Simulation summary

MACE-MPA-0 (machine-learned potential) run on Sc₂GaSb (Cmcm, No. 63) finished: E_f = -0.74 eV atom⁻¹
r2SCAN+U+rVV10 run on Tl₂VBr₅ (Cmcm, No. 63) finished: principal component of the electric field gradient at the thallium site = 5.82 ×10²¹ V/m², EFG asymmetry (Tl) = 0.33, principal component of the electric field gradient at the vanadium site = -5.85 ×10²¹ V/m², EFG asymmetry (V) = 0.35, absolute value of eQV_zz/h at the vanadium nucleus = 7.35 MHz, max. NQR freq. (V) = 1.56 MHz